Calculated properties

We ran hybrid DFT (HSE06) on SbSc$_2$Te (#59) and found that its calculated electronic band gap is 0.00 eV.
When HfTiCBr2 (P3m1) is calculated with r2SCAN+rVV10, the ΔE$_f$ is -1.33 eV per atom.
We ran r2SCAN+rVV10 on P-3m1 HfTe2(0001) on I41/amd TbVO4(110) (remark: this method failed a lab check: work of separation) and found that its ideal work of separation (W$_{sep}$) is 0.23 J/m2.
We ran r2SCAN with HSE06 band edges on a N$_{O}$ center in trirutile Bi$_2$MgO$_6$ (site 4f at 0.3 0.3 0, in equilibrium with the phases into which the crystal would decompose) and found that its formation energy (charge +1, Fermi level at VBM) is 4.32 eV and its formation energy (charge 0, Fermi level at VBM) is 5.35 eV.
We ran hybrid DFT (HSE06) on F on O's site in KPO3 (P21/c) (site 4e at 0.27 0.55 0.03) and found that its charge-state transition level (+1/-1) referenced to the VBM is 4.30 eV and its charge-state transition level (+1/-1) under the CBM is 2.74 eV.
When C$_3$H$_{10}$N$_2$O$_2$ (#33) is calculated with r2SCAN+rVV10, the C 2p electron count per atom (filled states) is 2.6, the DOS-weighted average of E − E$_{VBM}$ over occupied C 2p states is -5.11 eV, the H 1s electron count per atom (filled states) is 0.5, the DOS-weighted average of E − E$_{VBM}$ over occupied H 1s states is -5.45 eV, the O 2p electron count per atom (filled states) is 4.8 and the DOS-weighted average of E − E$_{VBM}$ over occupied O 2p states is -2.55 eV.
When antiperovskite CLa$_3$Sn is calculated with DFT (r2SCAN), the Fermi-level DOS projected onto La 5d orbitals (per eV per La atom) is 0.62, the Fermi-level DOS projected onto La 4f orbitals (per eV per La atom) is 0.074, the Fermi-level DOS projected onto Sn 5s orbitals (per eV per Sn atom) is 0.005, the Fermi-level DOS projected onto Sn 5p orbitals (per eV per Sn atom) is 0.091 and the Fermi-level DOS projected onto C 2p orbitals (per eV per C atom) is 0.14.
When a V$_{Se}$ center in AlSe$_5$Sr$_2$Tb (#36) (site 4a at 0 0.5 0.91, in the growth that favours it most) is calculated with r2SCAN+rVV10 with HSE06 band edges (remark: further charges may be stable), the formation energy with the Fermi level at midgap is 1.42 eV.
We ran DFT (r2SCAN) on Ga$_3$Ni$_{12}$Pt (#123) and found that its Pt atomic magnetic moment μ(Pt) is 0.40 μ_B.
When PTa (#109) is calculated with optB88-vdW, the lowest zone-centre optic mode frequency (negative when imaginary) is 137.5 1/cm.
When amorphous hafnium tantalum aluminum zirconium oxide (Ta/(Hf+Ta+Al+Zr) = 0.31, Al/(Hf+Ta+Al+Zr) = 0.25, Zr/(Hf+Ta+Al+Zr) = 0.07) is calculated with r2SCAN+rVV10 (remark: a learned potential made the glass), the harmonic lattice specific heat C$_V$ at 100 K is 0.132 J/(g K), the harmonic lattice specific heat C$_V$ at 150 K is 0.199 J/(g K), the harmonic lattice specific heat C$_V$ at 200 K is 0.253 J/(g K), the harmonic lattice specific heat C$_V$ at 250 K is 0.295 J/(g K), the harmonic lattice specific heat C$_V$ at room temperature is 0.327 J/(g K) and the harmonic lattice specific heat C$_V$ at 400 K is 0.369 J/(g K).
We ran HSE06 + SOC on p-type conduction in defect pyrochlore AgO$_3$Sb (remark: The holes are so heavy that they may hop rather than move in bands, which the calculation assumes) and found that its thermoelectric power at 600 K and a carrier density of 1e+18 cm⁻³ is 876 μV/K, its thermoelectric power at 600 K and a carrier density of 1e+19 cm⁻³ is 678 μV/K, its thermoelectric power at 600 K and a carrier density of 1e+20 cm⁻³ is 480 μV/K and its thermoelectric power at 600 K and a carrier density of 1e+21 cm⁻³ is 284 μV/K.